Calculated properties

Compound & Space group & Theory & Conventional cell volume (hexagonal axes) [Å³] & Number of formula units Z \\
\hline
K2RbLaI6 & R3, No. 146 & r²SCAN & 1547 & 3 \\